Calculated properties

We ran r2SCAN+rVV10 on RaCuSF (P4/nmm) and found that its unit cell volume (8 atoms) is 159.0 Å³ and its volume per atom is 19.88 Å³. We ran r²SCAN on NaCdInI2Br2 (Pnma) and found that its unit cell volume is 948.4 Å³ and its number of atoms in the cell is 28. When In4PAsSb2 (R3m) is calculated with r²SCAN, the unit cell volume (hexagonal axes, 24 atoms) is 745.5 Å³ and the volume per atom is 31.06 Å³. We ran MACE-MPA-0 (machine-learned potential) on Ba2Ca4HfO8 (I4/mmm) and found that its unit cell volume is 523.3 Å³ and its number of formula units Z is 2. We ran r2SCAN+U on CsV2O5 (Ama2) and found that its unit cell volume (Z = 4) is 568.0 Å³. When L12 Ni3Pt (Pm-3m) is calculated with PET-OMat-S (machine-learned potential), the unit cell volume is 48.44 Å³ and the number of atoms in the cell is 4. When ZnGaP2N5 (Cc) is calculated with r²SCAN, the unit cell volume is 408.6 Å³, the number of atoms in the cell is 36 and the volume per atom is 11.35 Å³. When FeN4 (P-1) is calculated with MACE-MPA-0 (machine-learned potential), the unit cell volume (5 atoms) is 36.70 Å³.